DFT results

| compound | symmetry | case | method | remark | lowest zone-centre optic mode frequency (negative when imaginary) [cm⁻¹] |
|---|---|---|---|---|---|
| BaAg2Br8 | I422 | - | optB88-vdW | - | 25.08 |
| Pb₂SSe₂Sn₂Te | No. 8 | ε_biax = +1% in the (001) plane | r²SCAN | doubtful: the cells may differ in a second way, such as a distortion that only some of them made, so their differences needn't come from the stated change | -49.16 |
| Co₂P₂Ta | No. 164 | - | PET-OMat-S (machine-learned potential) | - | 134.7 |
| Al₃As₂InN₂ | No. 156 | - | PBEsol | - | 50.42 |